tetragonal ThOs4B4 (P42/n)
functional: r2SCAN
calculated band-gap energy: 0.00 eV